Computed values

Compound	Space group	Theory	Remark	Magnetic moment [μB per formula unit]
AcMo6S8	R-3	r2SCAN	-	0.00
In2O26Zn23	Amm2	r2SCAN	-	0.00
FeIn12	Im-3	r2SCAN	another spin order may be lower	2.72
O4TiV	Cm	PBEsol+U	-	1.00
AlO13Sn4Ta3	P1	r2SCAN	-	0.00
FeLuO6Sr3	R-3c	PBE+U	-	0.00
FeGa2Se4	P-42m	LDA	not the ground state	4.00
Cr3O12Y4	R-3	PBE+U	another spin order may be lower	6.00
KPt4U2	Immm	r2SCAN	-	0.00
MnO6Y3	R-3	r2SCAN+U	-	4.0
BaGa2Se2Te2	Cccm	r2SCAN+rVV10	-	0.00
Fe2PtRh	P4/mmm	r2SCAN	-	0.00
Na3RhH4	I4/mmm	r2SCAN	-	0.00
Cd2CuS2Sb2Se4Tl	I-42m	r2SCAN	-	0.00
CuFe2O12Y4	P-1	r2SCAN+U	-	0.00
AgAs2AuTe2	P-1	r2SCAN+rVV10	-	0.00
CuMn2Zn	P4/mmm	revTPSS	not the ground state	7.31
Fe7Ti3O15	P-1	r2SCAN+U	the magnetic order is undecided	4.0
K5NiOTe2	P21	r2SCAN	-	0.00
MoPt2S6	C2/m	rVV10	another spin order may be lower	1.82
Br2Cu	C2/m	r2SCAN+rVV10	-	0.00
CaMg3VO5	R3m	r2SCAN+U	-	0.00
Ni3Zn	I4/mmm	vdW-DF	-	0.70
AlCu2Pt4Zn	Cmmm	r2SCAN	-	0.00